First-principles data

Crystal	Space group	Theory	Density of states within about 0.4 eV of the Fermi energy [states/eV per atom]
tetragonal Ta4GaGe	#97	optB88-vdW	0.589